YBiV2O8 (space group I-4m2), neutral Bi vacancy, Bi-rich by r2SCAN => formation energy without structural relaxation 10.01 eV, net magnetic moment change Δμ 1 μ_B
rhombohedral Bi2Se3 (space group R-3m, No. 166), neutral vacant bismuth site (Va_Bi), Bi-rich chemical potentials by r2SCAN+rVV10 => formation energy without structural relaxation 3.51 eV
Cu2SiS3 (space group Cmc21, No. 36), neutral vacant silicon site (Va_Si), Si-rich chemical potentials by r2SCAN => formation energy without structural relaxation 3.66 eV